Computed values

crystal & space group & theory & conventional cell volume [Å³] & number of atoms in the cell & volume per atom [Å³] \\
\hline
BaYCu2Ga2 & P-3m1 & PET-MAD-S 1.6 (machine-learned potential) & 135.5 & 6 & 22.58 \\